SrPtAuAl2 (P4/nmm) | r2SCAN | colour CIELAB (L*) 87 | colour CIELAB (a*) 0.00 | colour CIELAB (b*) 4 | colour CIELAB (C*) 4
Ca3Ni4Al2 (C2/m) | r2SCAN | colour CIELAB (L*) 78 | colour CIELAB (a*) 3 | colour CIELAB (b*) 1 | colour CIELAB (C*) 4
MgZrTa (Cmme) | r2SCAN | colour CIELAB (L*) 83 | colour CIELAB (a*) 1 | colour CIELAB (b*) 4 | colour CIELAB (C*) 4
AlSnSe (R-3m) | r2SCAN+rVV10 | colour CIELAB (L*) 61 | colour CIELAB (a*) -1 | colour CIELAB (b*) -3 | colour CIELAB (C*) 4
UFe2Ni (P4/mmm) | r2SCAN | colour CIELAB (L*) 80 | colour CIELAB (a*) 1 | colour CIELAB (b*) 4 | colour CIELAB (C*) 4
Rh5Ga2As (Pbam) | r2SCAN | colour CIELAB (L*) 82 | colour CIELAB (a*) -3 | colour CIELAB (b*) 4 | colour CIELAB (C*) 5
Ti2AuSi2 (P4/mbm) | r2SCAN | colour CIELAB (L*) 75 | colour CIELAB (a*) 4 | colour CIELAB (b*) 3 | colour CIELAB (C*) 5
BaCa (Pmma) | r2SCAN | colour CIELAB (L*) 78 | colour CIELAB (a*) 0.00 | colour CIELAB (b*) -2 | colour CIELAB (C*) 2
Sr8IrGa2 (C2/m) | r2SCAN | colour CIELAB (L*) 77 | colour CIELAB (a*) -1 | colour CIELAB (b*) 1 | colour CIELAB (C*) 2
Ba2Zn3In2 (C2/m) | r2SCAN | colour CIELAB (L*) 74 | colour CIELAB (a*) -1 | colour CIELAB (b*) -4 | colour CIELAB (C*) 4
SrScGa4 (P6/mmm) | r2SCAN | colour CIELAB (L*) 73 | colour CIELAB (a*) 0.00 | colour CIELAB (b*) 4 | colour CIELAB (C*) 4
MgIrGa (P-6m2) | r2SCAN | colour CIELAB (L*) 77 | colour CIELAB (a*) -1 | colour CIELAB (b*) -3 | colour CIELAB (C*) 3